With PET-MAD, harmonic, on a structure that the potential relaxed and DFT didn't, we obtain for Ba3YInSb4 (barium yttrium indium antimonide) in Pnma, #62 a ratio of the lowest phonon gap's upper edge to its lower (1 if there is no gap) by a learned potential of 1.08, a zero-point energy by a learned potential of 17.4 meV per atom and a vibrational entropy at 298 K by a learned potential of 425.7 J/(mol K).